Calculated properties

Na4MoO5 (sodium molybdenum oxide) (P-1) was studied in PET-MAD, harmonic (on a structure that the potential relaxed and DFT didn't), where its ratio of the lowest phonon gap's upper edge to its lower (1 if there is no gap) by a learned potential equals 1.03, its zero-point energy by a learned potential equals 59.9 meV per atom, its vibrational entropy at 298 K by a learned potential equals 211 J/(mol K) and its harmonic heat capacity at 298 K by a learned potential equals 200 J/(mol K).